{"formula": "PbSnS₂", "sg": "P3̄m1", "xc": "PBEsol", "conventional cell volume (12 atoms) [Å³]": 295.4, "volume per atom [Å³]": 24.61}
{"formula": "NaBaAlH6", "sg": "F-43m", "xc": "rSCAN", "conventional cell volume [Å³]": 453.0, "number of formula units Z": 4}
{"formula": "PdNiSi₂", "sg": "P2₁/m", "xc": "PBEsol", "conventional cell volume (8 atoms) [Å³]": 105.8, "volume per atom [Å³]": 13.23}
{"formula": "ZrTiNb₄Mo₆", "sg": "C2/m", "xc": "r²SCAN", "conventional cell volume [Å³]": 402.7, "number of formula units Z": 2}
{"formula": "Cd2SnO4", "sg": "Pbam", "xc": "r2SCAN+D3(BJ)-ATM", "conventional cell volume (14 atoms) [Å³]": 176.3, "volume per atom [Å³]": 12.59}
{"formula": "ZrPt₂Ge₃", "sg": "Pm", "xc": "r²SCAN", "conventional cell volume (Z = 1) [Å³]": 115.4}
{"formula": "Sc₂CuAl₃", "sg": "R3̄m", "xc": "r²SCAN", "conventional cell volume (hexagonal axes, Z = 3) [Å³]": 306.7}
{"formula": "NaZn₂O₂", "sg": "I4/mmm", "xc": "r²SCAN", "conventional cell volume [Å³]": 155.0, "number of formula units Z": 2}
{"formula": "HfPt₂Se₅Te", "sg": "Cm", "xc": "PBEsol", "conventional cell volume (Z = 2) [Å³]": 418.4, "volume per atom [Å³]": 23.24}
{"formula": "Ba₂AuN", "sg": "R3̄m", "xc": "PBEsol+D3(BJ)", "conventional cell volume (hexagonal axes) [Å³]": 310.9, "number of atoms in the cell": 12, "volume per atom [Å³]": 25.91}
{"formula": "MgHfAs₂", "sg": "R3̄m", "xc": "SevenNet-l3i5 (machine-learned potential)", "conventional cell volume (hexagonal axes, 12 atoms) [Å³]": 247.1}
{"formula": "Cr₂TiSe₄", "sg": "C2/m", "xc": "PBEsol", "conventional cell volume [Å³]": 261.4, "number of atoms in the cell": 14}
{"formula": "Ni4Cu2Be3Si3", "sg": "P21", "xc": "r²SCAN", "conventional cell volume [Å³]": 247.2, "number of formula units Z": 2, "volume per atom [Å³]": 10.30}
{"formula": "Li₂SiS₃", "sg": "Cmc2₁", "xc": "r2SCAN+rVV10", "conventional cell volume (24 atoms) [Å³]": 462.7, "volume per atom [Å³]": 19.28}
{"formula": "Pb2TiSnO6", "sg": "Fm-3m", "xc": "PBE+U", "conventional cell volume (Z = 4) [Å³]": 532.6, "volume per atom [Å³]": 13.31}
{"formula": "KO3Br", "sg": "R3m", "xc": "PBEsol", "conventional cell volume (hexagonal axes, 15 atoms) [Å³]": 251.6}
{"formula": "gold sesquioxide", "sg": "Fdd2", "xc": "vdW-DF-C09", "conventional cell volume (40 atoms) [Å³]": 522.2, "volume per atom [Å³]": 13.05}
{"formula": "Fe2P", "sg": "P-62m", "xc": "optB88-vdW", "conventional cell volume [Å³]": 100.4, "number of atoms in the cell": 9}
{"formula": "VCo₃", "sg": "Pm3̄m", "xc": "PBEsol", "conventional cell volume (Z = 1) [Å³]": 41.54, "volume per atom [Å³]": 10.38}
{"formula": "Ge₃Si", "sg": "P3m1", "xc": "PBEsol", "conventional cell volume [Å³]": 88.59, "number of atoms in the cell": 4, "volume per atom [Å³]": 22.15}
{"formula": "Ti₄CoGa₃", "sg": "P4/mmm", "xc": "HSE12", "conventional cell volume [Å³]": 118.0, "number of atoms in the cell": 8}
{"formula": "V2Al", "sg": "Cmcm", "xc": "r2SCAN+D3(BJ)", "conventional cell volume [Å³]": 162.9, "number of atoms in the cell": 12}
{"formula": "Ag2SrGeS4", "sg": "I222", "xc": "r²SCAN", "conventional cell volume (16 atoms) [Å³]": 361.9}
{"formula": "Mn₄Pt₂Pd₂CoNi₃", "sg": "I4mm", "xc": "PBEsol", "conventional cell volume [Å³]": 307.6, "number of atoms in the cell": 24}
{"formula": "CsVCl₆", "sg": "F4̄3m", "xc": "HSE06", "conventional cell volume [Å³]": 1137, "number of formula units Z": 4, "volume per atom [Å³]": 35.53}
{"formula": "tetragonal hafnium(IV) oxide", "xc": "PBE", "conventional cell volume (Z = 2) [Å³]": 68.07}
{"formula": "SnGeS₃", "sg": "P2₁/c", "xc": "OFR2", "conventional cell volume (Z = 4) [Å³]": 492.8, "volume per atom [Å³]": 24.64}
{"formula": "Be2TaVB2", "sg": "P-6m2", "xc": "MACE-MPA-0 (machine-learned potential)", "conventional cell volume (6 atoms) [Å³]": 55.34}
{"formula": "Pb5Sn5Se9S", "sg": "P4/m", "xc": "vdW-DF3-opt2", "conventional cell volume [Å³]": 560.0, "number of formula units Z": 1}
{"formula": "Nd₂MnPtO₆", "sg": "P2₁/c", "xc": "r2SCAN+U", "conventional cell volume [Å³]": 252.2, "number of atoms in the cell": 20, "volume per atom [Å³]": 12.61}
{"formula": "Pb₃HgSnS₅", "sg": "R3m", "xc": "HSE06", "conventional cell volume (hexagonal axes) [Å³]": 745.9, "number of atoms in the cell": 30}
{"formula": "SnO", "sg": "Cmc21", "xc": "rVV10", "conventional cell volume (Z = 8) [Å³]": 300.4}